DFT results

crystal	space group	theory	result
F₂MnO₄PRa	P2₁/c, monoclinic	r2SCAN+U	manganese 3d occupation number per atom 4.8; occupied Mn 3d band centre relative to the VBM -3.54 eV; phosphorus 3p occupation number per atom 1.0; occupied P 3p band centre relative to the VBM -5.42 eV; oxygen 2p occupation number per atom 5.1; occupied O 2p band centre relative to the VBM -3.18 eV
intermetallic BaPd₂Ga₂	I4/mmm, tetragonal	r²SCAN	barium 5p occupation number per atom 5.9; Ba 5p-band center vs. E_F (occupied states) -13.62 eV; palladium 4d occupation number per atom 9.3; Pd 4d-band center vs. E_F (occupied states) -3.29 eV; gallium 4s occupation number per atom 1.4; Ga 4s-band center vs. E_F (occupied states) -6.26 eV
K2La2USe6	C2/m	r2SCAN+rVV10	uranium 5f occupation number per atom 2.9; occupied U 5f band centre relative to the VBM -0.58 eV; selenium 4p occupation number per atom 4.7; occupied Se 4p band centre relative to the VBM -2.06 eV
cerium plutonium chloride (CePuCl₆)	P-6, hexagonal	r2SCAN+U	chlorine 3p occupation number per atom 5.4; occupied Cl 3p band centre relative to the VBM -2.89 eV